With r2SCAN meta-GGA, we obtain for bismuth scandium oxide [Pnma, #62] (at a temperature of 300 K) a lattice thermal conductivity within one 100 nm grain (a) of 2.1 W/(m K), a lattice thermal conductivity within one 100 nm grain (b) of 2.1 W/(m K) and a lattice thermal conductivity within one 100 nm grain (c) of 2.2 W/(m K).